Computed values

Formula  Theory  Remark  Result
Ga0.3125In0.6875P/In0.4375Al0.4375Ga0.125As0.5P0.5 heterostructure, coherently strained to (110)-oriented Ga0.3125In0.6875P  HSE06 with spin–orbit coupling  -  conduction band offset (In0.4375Al0.4375Ga0.125As0.5P0.5 relative to Ga0.3125In0.6875P) 0.292 eV; valence band offset (Ga0.3125In0.6875P relative to In0.4375Al0.4375Ga0.125As0.5P0.5) -0.0138 eV; theoretical Eg(In₀.₆₈₇₅Ga₀.₃₁₂₅P) 1.64 eV; theoretical Eg(In₀.₄₃₇₅Al₀.₄₃₇₅Ga₀.₁₂₅As₀.₅P₀.₅) 1.91 eV
Ge0.75Si0.25/Ge0.28125Si0.71875 heterostructure, coherently strained to (110)-oriented Ge0.75Si0.25  HSE06 with spin–orbit coupling  -  conduction band offset (Ge0.28125Si0.71875 relative to Ge0.75Si0.25) -0.304 eV; valence band offset (Ge0.75Si0.25 relative to Ge0.28125Si0.71875) 0.284 eV; theoretical Eg(Si₀.₂₅Ge₀.₇₅) 0.943 eV; theoretical Eg(Si₀.₇₁₈₇₅Ge₀.₂₈₁₂₅) 0.923 eV
CaZrO3/BaTiO3 on SrTiO3(001)  a dielectric-dependent hybrid with spin–orbit coupling  this method failed a lab check: barrier for electrons  conduction band offset (BaTiO₃ relative to CaZrO₃) -2.198 eV
Ge₀.₄₀₆₂₅Si₀.₅₉₃₇₅/Si heterostructure, coherently strained to (001)-oriented Si₀.₅Ge₀.₅  HSE06 with spin–orbit coupling  -  conduction band offset (Si relative to Ge0.40625Si0.59375) -0.339 eV; valence band offset (Ge0.40625Si0.59375 relative to Si) 0.208 eV; theoretical Eg(Si₀.₅₉₃₇₅Ge₀.₄₀₆₂₅) 0.924 eV; theoretical Eg(Si) 0.793 eV
CaSnO₃/LaGaO₃ heterostructure, coherently strained to (001)-oriented LSAT  a dielectric-dependent hybrid with spin–orbit coupling  this method failed a lab check: barrier for electrons  conduction band offset (LaGaO₃ relative to CaSnO₃) 1.272 eV
Al₀.₁₂₅Ga₀.₈₇₅As₀.₉₃₇₅P₀.₀₆₂₅/GaAs heterostructure, coherently strained to (001)-oriented GaAs  HSE06 with spin–orbit coupling  -  conduction band offset (GaAs relative to Al₀.₁₂₅Ga₀.₈₇₅As₀.₉₃₇₅P₀.₀₆₂₅) -0.091 eV; valence band offset (Al₀.₁₂₅Ga₀.₈₇₅As₀.₉₃₇₅P₀.₀₆₂₅ relative to GaAs) -0.096 eV; theoretical Eg(Al₀.₁₂₅Ga₀.₈₇₅As₀.₉₃₇₅P₀.₀₆₂₅) 1.491 eV; theoretical Eg(GaAs) 1.304 eV
La₀.₅Y₀.₅Al₀.₅In₀.₅O₃/LaAlO₃ heterostructure, coherently strained to (001)-oriented NdGaO₃  a dielectric-dependent hybrid with spin–orbit coupling  this method failed a lab check: barrier for electrons  conduction band offset (LaAlO₃ relative to La₀.₅Y₀.₅Al₀.₅In₀.₅O₃) -0.740 eV
GaN/In0.1875Al0.8125N on ZnO(0001)  HSE06 with spin–orbit coupling  -  conduction band offset (In₀.₁₈₇₅Al₀.₈₁₂₅N relative to GaN) 0.387 eV; theoretical Eg(GaN) 3.036 eV; theoretical Eg(In₀.₁₈₇₅Al₀.₈₁₂₅N) 3.665 eV
Hg₀.₃₁₂₅Cd₀.₆₈₇₅Se₀.₉₃₇₅Te₀.₀₆₂₅/CdS₀.₅₆₂₅Se₀.₃₇₅Te₀.₀₆₂₅ heterostructure, coherently strained to (001)-oriented GaSb  HSE06 with spin–orbit coupling  -  conduction band offset (CdS₀.₅₆₂₅Se₀.₃₇₅Te₀.₀₆₂₅ relative to Hg₀.₃₁₂₅Cd₀.₆₈₇₅Se₀.₉₃₇₅Te₀.₀₆₂₅) 0.463 eV; valence band offset (Hg₀.₃₁₂₅Cd₀.₆₈₇₅Se₀.₉₃₇₅Te₀.₀₆₂₅ relative to CdS₀.₅₆₂₅Se₀.₃₇₅Te₀.₀₆₂₅) 0.357 eV; theoretical Eg(Hg₀.₃₁₂₅Cd₀.₆₈₇₅Se₀.₉₃₇₅Te₀.₀₆₂₅) 0.739 eV; theoretical Eg(CdS₀.₅₆₂₅Se₀.₃₇₅Te₀.₀₆₂₅) 1.558 eV
PbSnO3/PbHf0.75Zr0.25O3 heterostructure, coherently strained to (001)-oriented PbHf0.75Zr0.25O3  a dielectric-dependent hybrid with spin–orbit coupling  this method failed a lab check: barrier for electrons  conduction band offset (PbHf0.75Zr0.25O3 relative to PbSnO3) 0.837 eV
In0.1875Ga0.8125Sb/In0.1875Al0.8125As0.1875Sb0.8125 on GaSb(001)  HSE06 with spin–orbit coupling  -  conduction band offset (In₀.₁₈₇₅Al₀.₈₁₂₅As₀.₁₈₇₅Sb₀.₈₁₂₅ relative to In₀.₁₈₇₅Ga₀.₈₁₂₅Sb) 0.543 eV; valence band offset (In₀.₁₈₇₅Ga₀.₈₁₂₅Sb relative to In₀.₁₈₇₅Al₀.₈₁₂₅As₀.₁₈₇₅Sb₀.₈₁₂₅) 0.489 eV; theoretical Eg(In₀.₁₈₇₅Ga₀.₈₁₂₅Sb) 0.425 eV
Hg0.625Cd0.375S0.5Se0.3125Te0.1875/Cd0.9375Mg0.0625S0.3125Se0.3125Te0.375 on GaSb(001)  HSE06 with spin–orbit coupling  -  conduction band offset (Cd₀.₉₃₇₅Mg₀.₀₆₂₅S₀.₃₁₂₅Se₀.₃₁₂₅Te₀.₃₇₅ relative to Hg₀.₆₂₅Cd₀.₃₇₅S₀.₅Se₀.₃₁₂₅Te₀.₁₈₇₅) 0.835 eV; valence band offset (Hg₀.₆₂₅Cd₀.₃₇₅S₀.₅Se₀.₃₁₂₅Te₀.₁₈₇₅ relative to Cd₀.₉₃₇₅Mg₀.₀₆₂₅S₀.₃₁₂₅Se₀.₃₁₂₅Te₀.₃₇₅) 0.058 eV; theoretical Eg(Hg₀.₆₂₅Cd₀.₃₇₅S₀.₅Se₀.₃₁₂₅Te₀.₁₈₇₅) 0.442 eV; theoretical Eg(Cd₀.₉₃₇₅Mg₀.₀₆₂₅S₀.₃₁₂₅Se₀.₃₁₂₅Te₀.₃₇₅) 1.335 eV
LaAl0.25In0.75O3/KNbO3 on LaAl0.25In0.75O3(001)  a dielectric-dependent hybrid with spin–orbit coupling  this method failed a lab check: barrier for electrons  conduction band offset (KNbO₃ relative to LaAl₀.₂₅In₀.₇₅O₃) -2.377 eV
PbSnO3/SrZr0.75Hf0.25O3 on KTaO3(001)  a dielectric-dependent hybrid with spin–orbit coupling  this method failed a lab check: barrier for electrons  conduction band offset (SrZr₀.₇₅Hf₀.₂₅O₃ relative to PbSnO₃) 1.863 eV
In0.4375Al0.5625Sb/InAs on GaSb(001)  HSE06 with spin–orbit coupling  -  conduction band offset (InAs relative to In₀.₄₃₇₅Al₀.₅₆₂₅Sb) -1.383 eV; valence band offset (In₀.₄₃₇₅Al₀.₅₆₂₅Sb relative to InAs) 0.508 eV; theoretical Eg(In₀.₄₃₇₅Al₀.₅₆₂₅Sb) 1.138 eV; theoretical Eg(InAs) 0.263 eV
BiLuO₃/Pb₀.₅Ba₀.₅HfO₃ heterostructure, coherently strained to (001)-oriented BiLuO₃  a dielectric-dependent hybrid with spin–orbit coupling  this method failed a lab check: barrier for electrons  conduction band offset (Pb0.5Ba0.5HfO3 relative to BiLuO3) 0.485 eV
In₀.₄₃₇₅Ga₀.₅₆₂₅P₀.₅₆₂₅Sb₀.₄₃₇₅/Mg₀.₁₈₇₅Cd₀.₈₁₂₅S heterostructure, coherently strained to (110)-oriented InP  HSE06 with spin–orbit coupling  this method failed a lab check: barrier for electrons  conduction band offset (Mg0.1875Cd0.8125S relative to In0.4375Ga0.5625P0.5625Sb0.4375) -0.281 eV
PbGeO₃/CaTi₀.₅Sn₀.₅O₃ heterostructure, coherently strained to (001)-oriented NaSbO₃  a dielectric-dependent hybrid with spin–orbit coupling  this method failed a lab check: barrier for electrons  conduction band offset (CaTi0.5Sn0.5O3 relative to PbGeO3) 3.397 eV
Cd₀.₆₂₅Zn₀.₃₇₅Se/Zn₀.₅₆₂₅Cd₀.₃₁₂₅Mg₀.₁₂₅S₀.₃₁₂₅Se₀.₆₈₇₅ heterostructure, coherently strained to (001)-oriented InP  HSE06 with spin–orbit coupling  -  conduction band offset (Zn0.5625Cd0.3125Mg0.125S0.3125Se0.6875 relative to Cd0.625Zn0.375Se) 0.320 eV; valence band offset (Cd0.625Zn0.375Se relative to Zn0.5625Cd0.3125Mg0.125S0.3125Se0.6875) 0.175 eV; theoretical Eg(Zn₀.₃₇₅Cd₀.₆₂₅Se) 1.62 eV; theoretical Eg(Zn₀.₅₆₂₅Cd₀.₃₁₂₅Mg₀.₁₂₅S₀.₃₁₂₅Se₀.₆₈₇₅) 2.11 eV
In0.875Ga0.125As0.375Sb0.625/In0.3125Al0.6875Sb on In0.6875Al0.3125Sb(001)  HSE06 with spin–orbit coupling  a layer has next to no gap  conduction band offset (In₀.₃₁₂₅Al₀.₆₈₇₅Sb relative to In₀.₈₇₅Ga₀.₁₂₅As₀.₃₇₅Sb₀.₆₂₅) 1.106 eV; valence band offset (In₀.₈₇₅Ga₀.₁₂₅As₀.₃₇₅Sb₀.₆₂₅ relative to In₀.₃₁₂₅Al₀.₆₈₇₅Sb) 0.120 eV; theoretical Eg(In₀.₈₇₅Ga₀.₁₂₅As₀.₃₇₅Sb₀.₆₂₅) -0.137 eV; theoretical Eg(In₀.₃₁₂₅Al₀.₆₈₇₅Sb) 1.089 eV
CdTe/Hg0.625Cd0.375S0.0625Te0.9375 on CdTe(001)  HSE06 with spin–orbit coupling  -  conduction band offset (Hg₀.₆₂₅Cd₀.₃₇₅S₀.₀₆₂₅Te₀.₉₃₇₅ relative to CdTe) -0.810 eV; valence band offset (CdTe relative to Hg₀.₆₂₅Cd₀.₃₇₅S₀.₀₆₂₅Te₀.₉₃₇₅) -0.290 eV; theoretical Eg(CdTe) 1.266 eV; theoretical Eg(Hg₀.₆₂₅Cd₀.₃₇₅S₀.₀₆₂₅Te₀.₉₃₇₅) 0.166 eV
InAs0.6875P0.3125/AlAs0.0625Sb0.9375 on GaSb(001)  HSE06 with spin–orbit coupling  -  conduction band offset (AlAs₀.₀₆₂₅Sb₀.₉₃₇₅ relative to InAs₀.₆₈₇₅P₀.₃₁₂₅) 1.257 eV; valence band offset (InAs₀.₆₈₇₅P₀.₃₁₂₅ relative to AlAs₀.₀₆₂₅Sb₀.₉₃₇₅) -0.228 eV; theoretical Eg(InAs₀.₆₈₇₅P₀.₃₁₂₅) 0.472 eV; theoretical Eg(AlAs₀.₀₆₂₅Sb₀.₉₃₇₅) 1.502 eV
MgSe/Zn0.5625Cd0.4375Se on InP(001)  HSE06 with spin–orbit coupling  -  conduction band offset (Zn₀.₅₆₂₅Cd₀.₄₃₇₅Se relative to MgSe) -0.881 eV; valence band offset (MgSe relative to Zn₀.₅₆₂₅Cd₀.₄₃₇₅Se) -0.867 eV; theoretical Eg(MgSe) 3.524 eV; theoretical Eg(Zn₀.₅₆₂₅Cd₀.₄₃₇₅Se) 1.776 eV
GaP₀.₅As₀.₅/AlSb₀.₁₂₅As₀.₈₇₅ heterostructure, coherently strained to (001)-oriented GaAs₀.₈₇₅P₀.₁₂₅  HSE06 with spin–orbit coupling  -  conduction band offset (AlSb0.125As0.875 relative to GaP0.5As0.5) -0.316 eV; valence band offset (GaP0.5As0.5 relative to AlSb0.125As0.875) 0.087 eV; theoretical Eg(GaAs₀.₅P₀.₅) 1.809 eV; theoretical Eg(AlAs₀.₈₇₅Sb₀.₁₂₅) 1.580 eV